formula	case	theory	result	lab value
andradite (Ca3Fe2Si3O12)	-	LDA	B0 161 GPa	bulk modulus = 159 GPa (andradite, single crystal, isothermal, static compression)
β-MnB	+1% biaxial strain in the (100) plane	HSE06	DOS near EF (about ±0.2 eV) 0.265 states/eV per atom; spin polarisation near the Fermi level -26.91 %; maximum atom-resolved spin moment 3.389 Bohr magnetons	-